At the r²SCAN level, CsAgF3 in I4/mmm shows an energy above the convex hull of 0.0 meV per atom, an E_coh of 3.32 eV per atom, a Fermi-level density of states of 0.17 per eV per atom, a Sommerfeld constant without mass enhancement of 2.05 mJ/(mol K²) and a mass per unit volume of 5.61 g/cm^3.

According to r²SCAN, quasi-harmonic to first order, at constant pressure, with the electrons' part, if any, hexagonal rhenium diboride (ReB2) in P6₃/mmc, hexagonal has a constant-pressure heat capacity Cp at room temperature computed with the r2SCAN functional of 47.4 J/(mol K).

At the PBEsol+DMFT level, D022 VAl3 in I4/mmm (+1.6% uniaxial strain along [100]) shows an electronic specific-heat coefficient γ of 2.876 mJ/(mol K²).

According to r²SCAN, La₃Pt₂Zn₉ in Immm, orthorhombic has an energy above the convex hull of 53 meV per atom, an E_coh of 3.15 eV per atom, a Fermi-level density of states of 0.42 per eV per atom, a Sommerfeld constant without mass enhancement of 13.9 mJ/(mol K²), a mass per unit volume of 8.71 g/cm^3 and a formation enthalpy with spin-orbit coupling of -0.539 eV per atom.

At the r²SCAN level, CaAu6Ga in P4/mmm shows an energy above the convex hull of 61 meV per atom, an E_coh of 3.52 eV per atom, a Fermi-level density of states of 0.33 per eV per atom, a Sommerfeld constant without mass enhancement of 6.16 mJ/(mol K²), a mass per unit volume of 13.24 g/cm^3 and a formation enthalpy with spin-orbit coupling of -0.340 eV per atom.

According to PBEsol+DMFT, Ba4Rh2AuZn in P-6m2 has an electronic specific-heat coefficient γ of 15.128 mJ/(mol K²).

According to PBEsol+DMFT, CoIn₈ in P-62m, hexagonal ((0001) biaxial strain, ε = -1.5%) has an electronic specific-heat coefficient γ of 11.871 mJ/(mol K²).

According to r²SCAN, CoNi in P-3m1, trigonal has an energy above the convex hull of 22 meV per atom, an E_coh of 4.69 eV per atom, a Fermi-level density of states of 0.72 per eV per atom, a Sommerfeld constant without mass enhancement of 3.38 mJ/(mol K²) and a mass per unit volume of 9.21 g/cm^3.

At the r²SCAN level, LaVGe3 in P63/mmc shows a lattice vibrational entropy at 50 K of 15.0 J/(mol K), a lattice vibrational entropy at 100 K of 54.5 J/(mol K), a lattice vibrational entropy at 200 K of 121.5 J/(mol K), a lattice vibrational entropy at 298 K of 167.0 J/(mol K), a lattice vibrational entropy at 600 K of 251.5 J/(mol K) and a lattice vibrational entropy at 1000 K of 315.0 J/(mol K).

At the r²SCAN+rVV10 level, Na2TcBr6 in P21/c shows a Cv(50 K) of 105.3 J/(mol K), a Cv(100 K) of 172.8 J/(mol K), a Cv(200 K) of 208.8 J/(mol K), a Cv(298 K) of 216.9 J/(mol K), a Cv(600 K) of 222.3 J/(mol K) and a Cv(1000 K) of 224.1 J/(mol K).

At the PBEsol+DMFT level, B2 RhIn shows an electronic specific-heat coefficient γ of 4.508 mJ/(mol K²).

According to r²SCAN, SrAlSn3 in I4mm has an energy above the convex hull of 102 meV per atom, an E_coh of 3.29 eV per atom, a Fermi-level density of states of 0.32 per eV per atom, a Sommerfeld constant without mass enhancement of 3.80 mJ/(mol K²), a mass per unit volume of 5.45 g/cm^3 and a formation enthalpy with spin-orbit coupling of -0.260 eV per atom.

At the a learned potential, harmonic, on a structure that the potential relaxed and DFT didn't level, Cs4FeMo3O12 in Cc shows an upper edge divided by lower edge of the lowest-frequency gap in the phonon spectrum computed with a machine-learning force field (1 without a gap) of 1.2, a zero-point energy from a machine-learned potential of 57.1 meV per atom and a vibrational entropy at 298 K by a learned potential of 616 J/(mol K).

According to r²SCAN+rVV10, CdSb2 in I4122 has a Cv(50 K) of 39.9 J/(mol K), a Cv(100 K) of 60.9 J/(mol K), a Cv(200 K) of 70.8 J/(mol K), a Cv(298 K) of 72.9 J/(mol K), a Cv(600 K) of 74.4 J/(mol K) and a Cv(1000 K) of 74.7 J/(mol K).

At the r²SCAN level, glassy Fe₀.₆₈Co₀.₁₉Y₀.₁₃ (remark: a learned potential made the glass) shows a phonon contribution to the entropy at room temperature of 3.81 k_B per atom and a ZPVE of 33.8 meV per atom.

At the r²SCAN level, Cu2MnTe4 in Imma shows an energy above the convex hull of 61 meV per atom, an E_coh of 3.04 eV per atom, a Fermi-level density of states of 0.62 per eV per atom, a Sommerfeld constant without mass enhancement of 10.29 mJ/(mol K²), a mass per unit volume of 6.64 g/cm^3 and a formation enthalpy with spin-orbit coupling of -0.171 eV per atom.

According to r²SCAN, erbium trialuminide (ErAl3) in R-3m, rhombohedral has an energy above the convex hull of 0.0 meV per atom, a Fermi-level density of states of 0.28 per eV per atom, a Sommerfeld constant without mass enhancement of 2.60 mJ/(mol K²) and a mass per unit volume of 5.51 g/cm^3. Experiment gives ErAl3 (Pm-3m) a density of 5.498 g/cm³ (X-ray density).

According to r²SCAN, MgIrB in P6222 has an energy above the convex hull of 0.0 meV per atom, an E_coh of 5.51 eV per atom, a Fermi-level density of states of 0.24 per eV per atom, a Sommerfeld constant without mass enhancement of 1.71 mJ/(mol K²), a mass per unit volume of 9.97 g/cm^3 and a formation enthalpy with spin-orbit coupling of -0.487 eV per atom.

At the PBEsol+DMFT level, Ti₆W₅Al in Immm, orthorhombic (uniaxial strain ∥ [100]: +3%, transverse dimensions constant) shows an electronic specific-heat coefficient γ of 30.47 mJ/(mol K²).

According to r²SCAN, PdPtAg₂ in P6₃/mmc, hexagonal has an energy above the convex hull of 7 meV per atom, an E_coh of 3.95 eV per atom, a Fermi-level density of states of 0.43 per eV per atom, a Sommerfeld constant without mass enhancement of 4.04 mJ/(mol K²), a mass per unit volume of 13.44 g/cm^3 and a formation enthalpy with spin-orbit coupling of -0.065 eV per atom.

According to r²SCAN, IrAsS in Pca2₁, orthorhombic has a lattice vibrational entropy at 50 K of 3.6 J/(mol K), a lattice vibrational entropy at 100 K of 17.1 J/(mol K), a lattice vibrational entropy at 200 K of 48.3 J/(mol K), a lattice vibrational entropy at 298 K of 72.6 J/(mol K), a lattice vibrational entropy at 600 K of 121.5 J/(mol K) and a lattice vibrational entropy at 1000 K of 159.0 J/(mol K).

At the r²SCAN level, Sc₅Mg₄Co₂ in Pbam, orthorhombic shows an energy above the convex hull of 83 meV per atom, an E_coh of 3.41 eV per atom, a Fermi-level density of states of 0.76 per eV per atom, a Sommerfeld constant without mass enhancement of 19.7 mJ/(mol K²) and a mass per unit volume of 3.24 g/cm^3.

At the r²SCAN+rVV10 level, Au₂Bi₃ in P2₁/m, monoclinic shows an energy above the convex hull of 41 meV per atom, an E_coh of 3.02 eV per atom, a Fermi-level density of states of 0.43 per eV per atom, a Sommerfeld constant without mass enhancement of 5.10 mJ/(mol K²), a mass per unit volume of 12.2 g/cm^3 and a formation enthalpy with spin-orbit coupling of 0.062 eV per atom.

At the r²SCAN level, wurtzite beryllium sulfide (BeS) shows a lattice vibrational entropy at 50 K of 0.6 J/(mol K), a lattice vibrational entropy at 100 K of 4.6 J/(mol K), a lattice vibrational entropy at 200 K of 17.2 J/(mol K), a lattice vibrational entropy at 298 K of 29.8 J/(mol K), a lattice vibrational entropy at 600 K of 58.8 J/(mol K) and a lattice vibrational entropy at 1000 K of 83.0 J/(mol K). In the lab, BeS (F-43m) shows a standard entropy of 34 J/(mol K) (298 K).

According to r²SCAN+rVV10, BaSr₂AlO in P4/mmm, tetragonal has an energy above the convex hull of 58 meV per atom, an E_coh of 3.81 eV per atom, a Fermi-level density of states of 0.46 per eV per atom, a Sommerfeld constant without mass enhancement of 5.40 mJ/(mol K²) and a mass per unit volume of 4.08 g/cm^3.

According to PBEsol+DMFT, NbCoNiAl in F-43m, cubic has an electronic specific-heat coefficient γ of 18.496 mJ/(mol K²).

According to r²SCAN+rVV10, SrCaY₄S₈ in R3m, rhombohedral has a lattice vibrational entropy at 50 K of 46 J/(mol K), a lattice vibrational entropy at 100 K of 141 J/(mol K), a lattice vibrational entropy at 200 K of 316 J/(mol K), a lattice vibrational entropy at 298 K of 440 J/(mol K), a lattice vibrational entropy at 600 K of 673 J/(mol K) and a lattice vibrational entropy at 1000 K of 850 J/(mol K).

At the r²SCAN level, Sc₃MgPd₂ in P4/mmm, tetragonal shows an energy above the convex hull of 26 meV per atom, an E_coh of 4.28 eV per atom, a Fermi-level density of states of 0.63 per eV per atom, a Sommerfeld constant without mass enhancement of 8.94 mJ/(mol K²) and a mass per unit volume of 5.27 g/cm^3.

At the r²SCAN level, ScGaGe₂ in I4/mmm, tetragonal shows an energy above the convex hull of 147 meV per atom, an E_coh of 3.98 eV per atom, a Fermi-level density of states of 0.32 per eV per atom, a Sommerfeld constant without mass enhancement of 3.04 mJ/(mol K²) and a mass per unit volume of 6.12 g/cm^3.

At the PBEsol+DMFT level, Hf3Mn2Ag in P4/mmm shows an electronic specific-heat coefficient γ of 16.518 mJ/(mol K²).

According to r²SCAN, V₂Ir₃Zn in P4/mmm, tetragonal has an energy above the convex hull of 13 meV per atom, an E_coh of 5.87 eV per atom, a Fermi-level density of states of 0.52 per eV per atom, a Sommerfeld constant without mass enhancement of 7.38 mJ/(mol K²), a mass per unit volume of 14.98 g/cm^3 and a formation enthalpy with spin-orbit coupling of -0.502 eV per atom.

At the PBEsol+DMFT level, In2CoSn in F-43m shows an electronic specific-heat coefficient γ of 73.84 mJ/(mol K²).